## NaTl4F12 (No. 139)
r²SCAN results
E_f: -2.07 eV atom⁻¹

## BaSrCaAs2 (No. 36)
PET-OMAD-S+D3(BJ) (machine-learned potential) results
remark: doubtful: it relaxed to a cell whose proportions differ from the given one's by over 8%; without LO-TO splitting
top zone-centre optical mode: 253 cm^-1

## YZrBi (No. 139), (100) slab, 8.5 Å thick film
HSE results
density of states N(E) averaged over approximately E_F ± 0.2 eV: 0.929 states/eV per atom

## Ta2VB4 (No. 71)
r²SCAN results
net magnetic moment μ: 0.01 μB per atom

## Hf5Te4 (No. 87), point defect Pt(Hf) (12-fold site), with 6.67% platinum
r²SCAN results
lattice parameter a: 10.70 Å
lattice constant c: 3.767 Å
average nearest-neighbor distance at the 12-coordinate dopant site: 3.079 Å
atomic volume change ΔΩ/Ω_0: -0.979 %

## TiVGe (Pmmn)
GGA-PBEsol results
density of states N(E) averaged over approximately E_F ± 0.2 eV: 0.547 states/eV per atom
arithmetic mean of the Voigt and Reuss shear moduli: 62.02 GPa
VRH-averaged elastic modulus E: 165.3 GPa
free-carrier plasma energy averaged over all directions: 3.741 eV
⟨ρλ⟩ (orientational average): 14.42 10⁻¹⁶ Ω m²
ν_H: 0.332

## ScAu6In (No. 12)
r²SCAN results
rigidity modulus: 27.1 GPa
E: 76.1 GPa
Poisson's ratio ν: 0.40
ρ: 15.3 g cm⁻³
bulk modulus of elasticity: 128 GPa
A^U: 0.89

## P13C2 (R-3m)
HSE results
remark: without LO-TO splitting
top zone-centre optical mode: 689 cm^-1

## Ta4N (No. 109)
r²SCAN results
net magnetic moment μ: 0.00 μB per atom

## TlCu2(SeO3)2 (No. 2)
r²SCAN results
calculated band gap in the semiconducting spin channel: 1.87 eV

## HgNiO2 (No. 166)
r2SCAN+U results
bulk modulus B_0: 128 GPa

## NiTaN2 (No. 12), double counting: fixed, bands: r2scan, kelvin: 600
r2SCAN+DMFT at 600 K with a fixed double counting, paramagnetic results
calculated paramagnetic-phase band gap from dynamical mean-field theory: 0.0 eV
largest PM-state long-lived site magnetic moment along one axis calculated with DMFT: 0.58 μB
largest single-axis instantaneous local moment from dynamical mean-field theory: 1.13 μB